Within r2SCAN+rVV10, tetragonal Rb₄ScSbCl₁₂ (#123) is found to have a cell volume V (18 atoms) of 500.9 Å³ and a volume per atom of 27.83 Å³.

TiNbC2 (R-3m) was studied in MACE-MPA-0 (machine-learned potential), where its volume of the unit cell (hexagonal axes, 12 atoms) equals 129.5 Å³.

Within r2SCAN+rVV10, tetragonal Cs₅HI₄ (#79) is found to have a volume of the unit cell of 1039 Å³, a number of atoms in the cell of 20 and a volume per atom of 51.96 Å³.

Within DFT (r2SCAN), tetragonal NbCo₂Pt (#139) is found to have a unit-cell volume (Z = 2) of 111.0 Å³.

cubic CaSn₃Te₄ (#214) was studied in DFT (r2SCAN), where its cell volume V (Z = 8) equals 2093 Å³.

Within DFT (PBE), rhombohedral InAlGa₂O₆ (#146) is found to have a unit cell volume (hexagonal axes) of 314.2 Å³, a number of atoms in the cell of 30 and a volume per atom of 10.47 Å³.

Within HISS, tetragonal HfTi₂InB (#123) is found to have a conventional cell volume (Z = 1) of 84.54 Å³.

Within MS1, tetragonal KBiSe₂ (#127) is found to have a volume of the unit cell of 245.5 Å³, a number of formula units Z of 2 and a volume per atom of 30.69 Å³.

Within r2SCAN+rVV10, rhombohedral lithium tetrasilicate (#148) is found to have a unit-cell volume (hexagonal axes, Z = 9) of 1850 Å³.

tetragonal LaZn₃Al (#107) was studied in MACE-MPA-0 (machine-learned potential), where its conventional cell volume equals 203.3 Å³ and its number of formula units Z equals 2.

monoclinic SrLaMnTaO₆ (#4) was studied in DFT (r2SCAN), where its volume of the conventional unit cell (Z = 2) equals 264.2 Å³.

Within HSE06+D3, monoclinic C₆H₉NO₄S (#14) is found to have a conventional cell volume of 797.9 Å³ and a number of formula units Z of 4.